* Fe2Ni [Fd-3m, #227]: MACE-MPA-0 (machine-learned potential) cell volume V (Z = 8) 283.4 Å³, volume per atom 11.81 Å³
* B1 InN: r2SCAN unit cell volume (8 atoms) 100.9 Å³
* AlIn3Ga2As6 [P1, #1]: PBE cell volume 321.3 Å³, number of formula units Z 1, volume per atom 26.77 Å³
* Si [Ia-3, #206]: RPBE volume of the conventional unit cell 301.7 Å³, number of atoms in the cell 16, volume per atom 18.86 Å³
* SnCdGe2N4 [Cm, #8]: PET-OMat-S (machine-learned potential) volume of the unit cell (Z = 2) 226.5 Å³
* BaNaMg2In2 [P-3m1]: PET-OMat-S (machine-learned potential) unit cell volume (6 atoms) 186.2 Å³, volume per atom 31.04 Å³
* Mg6Ti2NbPb3 [C2/m, #12]: PBEsol volume of the unit cell 483.5 Å³, number of formula units Z 2, volume per atom 20.15 Å³
* Cd2Hg2SeTeS2 [Cm]: PBEsol cell volume 451.3 Å³, number of formula units Z 2
* LiZnMnF6 [P321]: PBE+U cell volume (27 atoms) 312.9 Å³
* Al2Ti3O5 [C2/c, #15]: r2SCAN+U volume of the conventional unit cell 816.8 Å³, number of atoms in the cell 80, volume per atom 10.21 Å³
* Ga22O5Se23 [Cm, #8]: r2SCAN unit cell volume 2422 Å³, number of atoms in the cell 100, volume per atom 24.22 Å³
* Ba4CoO5 [Pmmm, #47]: r2SCAN unit cell volume 378.8 Å³, number of atoms in the cell 20, volume per atom 18.94 Å³
* Ti2VO6 [P42/mnm]: r2SCAN+U unit cell volume 184.3 Å³, number of atoms in the cell 18, volume per atom 10.24 Å³
* Ba2Au2In [Immm, #71]: r2SCAN conventional cell volume 309.3 Å³, number of atoms in the cell 10, volume per atom 30.93 Å³
* SnSi5C3Ge3 [Cm]: SevenNet-0 (machine-learned potential) cell volume 378.3 Å³, number of atoms in the cell 24
* anatase HfO2 [I4_1/amd, #141]: PBEsol unit cell volume (Z = 4) 168.0 Å³
* Nb2Tl [I4/mmm, #139]: r2SCAN conventional cell volume (6 atoms) 118.1 Å³
* Cs2PdH3Cl [Amm2]: r2SCAN volume of the unit cell 350.4 Å³, number of formula units Z 2, volume per atom 25.03 Å³
* DyRh4B4 [P42/nmc]: r2SCAN unit-cell volume (Z = 2) 208.4 Å³, volume per atom 11.58 Å³
* Pt5NiAs [P4/mmm]: PBEsol unit cell volume (Z = 1) 106.4 Å³
* Ba3Co3Fe2O12 [Ia-3d, #230]: r2SCAN+U unit cell volume 2197 Å³, number of atoms in the cell 160
* KMg4SbBi2 [P4/mmm, #123]: PBEsol unit cell volume 245.6 Å³, number of atoms in the cell 8
* HfVO4 [Pmc2_1, #26]: PBEsol unit cell volume 208.2 Å³, number of formula units Z 2
* CrZrCN [P4/mmm, #123]: PET-OMat-S (machine-learned potential) (remark: not the ground state) unit cell volume 44.77 Å³, number of atoms in the cell 4